DFT results

compound  symmetry  case  functional  E_vac − E_VBM [eV]
LaCu2F6 (010) surface  No. 12  8.1 Å thick layer  DFT (PBEsol)  5.29